Computed values

Compound; Space group; System; Theory; Result; lab value
Cs2OsWO8; I-42m; -; r²SCAN; "ρ_calc 4.89 g/cm^3; cohesive energy E_c 5.07 eV/atom"; -
Sr3Ca2SnS6; P1; -; r²SCAN; "ρ_calc 3.51 g/cm^3; energy above the convex hull of competing phases 33 meV per atom; cohesive energy E_c 4.65 eV/atom"; -
hexagonal B6 Re1 Ta2; P-6m2; -; GGA-PBE; "ρ_calc 11.77 g/cm^3; energy above the convex hull of competing phases 27 meV per atom; cohesive energy E_c 7.40 eV/atom; density of states at the Fermi energy 0.18 per eV per atom"; -
rhombohedral La2 Mn1 O6 Pb1; R3; -; r²SCAN+U; ρ_calc 7.34 g/cm^3; -
tetragonal Ag2 S4 Si1 Sr1; I-42m; -; r²SCAN+rVV10; "ρ_calc 4.43 g/cm^3; energy above the convex hull of competing phases -12 meV per atom; cohesive energy E_c 4.20 eV/atom"; density = 4.379 g/cm³ (tetragonal, X-ray density)
orthorhombic Li1 O4 Y1 Zr1; Pmc21; -; r²SCAN; "ρ_calc 5.19 g/cm^3; cohesive energy E_c 6.51 eV/atom"; -
tetragonal Al1 Co1 Ga4 Lu1; P4/mmm; -; r²SCAN; "ρ_calc 7.83 g/cm^3; energy above the convex hull of competing phases 38 meV per atom; cohesive energy E_c 3.85 eV/atom; density of states at the Fermi energy 0.27 per eV per atom"; -
RbBiCr2O8; C2/m; -; r²SCAN+rVV10; "ρ_calc 4.26 g/cm^3; cohesive energy E_c 4.66 eV/atom"; -
tetragonal Be2 N2 Sr1; I4/mcm; no spin; r²SCAN; "ρ_calc 3.75 g/cm^3; cohesive energy E_c 5.02 eV/atom"; -
orthorhombic F3 Nb1 O1; Cmcm; -; r²SCAN; "ρ_calc 4.14 g/cm^3; energy above the convex hull of competing phases -36 meV per atom; cohesive energy E_c 5.65 eV/atom"; -
orthorhombic CdBr2·H2O; Pnma; -; r²SCAN+rVV10; "ρ_calc 4.31 g/cm^3; energy above the convex hull of competing phases 30 meV per atom; cohesive energy E_c 3.00 eV/atom"; -
alpha-NaHg; -; -; r²SCAN; "ρ_calc 7.41 g/cm^3; energy above the convex hull of competing phases -22 meV per atom; cohesive energy E_c 1.04 eV/atom; density of states at the Fermi energy 0.36 per eV per atom"; -